Formula & Method & Remark & Inverse interface capacitance (electronic response only) [m²/F] & Extra SiO₂-equivalent thickness with electronic screening only [Å] \\
\hline
C2/c Y2SiO5 (11-1) on Im-3m Mo (110) & r²SCAN+rVV10 & an idealized interface; this method failed its lab check & -0.5 & -0.2 \\
P42/nmc HfO2(001) on P-6m2 WN(10-12), which rearranged & r²SCAN+rVV10 & an idealized interface; this method failed its lab check & -0.7 & -0.2 \\
Pnma SrHfO3(001) on Im-3m Ta(110) & r²SCAN+rVV10 & an idealized interface; this method failed its lab check & -2.0 & -0.7 \\